Computed values

Calculations on In3 Pd4 (space group #148) with HSE yield a volume of the conventional unit cell (hexagonal axes, Z = 6) of 721.6 Å³ and a volume per atom of 17.18 Å³.
Calculations on Bi4 Rh1 (space group #230) with r2SCAN+rVV10 yield a cell volume of 3384 Å³, a number of atoms in the cell of 120 and a volume per atom of 28.20 Å³.
Calculations on Se3 Sn5 Te3 Zn1 (space group #156) with PET-MAD-S 1.6 (machine-learned potential) yield a cell volume of 429.2 Å³, a number of atoms in the cell of 12 and a volume per atom of 35.77 Å³.
With SG4, we obtain for Sn1 V2 W3 (space group #65) a conventional cell volume of 185.1 Å³, a number of atoms in the cell of 12 and a volume per atom of 15.43 Å³.
Calculations on In1 Th1 (space group #123) with r²SCAN yield a unit cell volume (2 atoms) of 57.06 Å³.
Calculations on Ca1 La1 Sr14 (space group #123) with r²SCAN yield a unit-cell volume (Z = 1) of 878.6 Å³.
Calculations on Br3 F1 Mn1 Tl2 (space group #71) with r2SCAN+U+rVV10 yield a cell volume V (Z = 2) of 380.0 Å³.
With r²SCAN, we obtain for hexagonal SrNiO3 (space group P63/mmc) a unit cell volume of 118.6 Å³, a number of formula units Z of 2 and a volume per atom of 11.86 Å³.
Calculations on Fe1 Ir1 O4 (space group #65) with r²SCAN yield a cell volume V (12 atoms) of 125.9 Å³.
Calculations on Ba4 Ga11 Ni21 (space group #25) with r²SCAN yield a unit cell volume of 574.2 Å³ and a number of formula units Z of 1.
With PET-OMAD-S (machine-learned potential), we obtain for Au1 Ga2 La1 (space group #166) a volume of the unit cell (hexagonal axes, 12 atoms) of 255.3 Å³.
With HSE, we obtain for Al1 Cd1 Sb1 Te1 (space group #31) a conventional cell volume of 256.0 Å³ and a number of formula units Z of 2.
Calculations on B1 N2 Sc1 (space group #26) with MACE-MPA-0 (machine-learned potential) yield a conventional cell volume of 78.82 Å³ and a number of formula units Z of 2.
Calculations on KSr2O6I (space group R-3) with r2SCAN+D4 yield a unit cell volume (hexagonal axes, Z = 3) of 458.2 Å³.
Calculations on Ba3 In2 O6 (space group #139) with HSE yield a conventional cell volume (Z = 2) of 380.3 Å³ and a volume per atom of 17.29 Å³.
Calculations on Cs2 O5 Zr2 (space group #12) with r2SCAN+rVV10 yield a unit cell volume of 365.6 Å³ and a number of formula units Z of 2.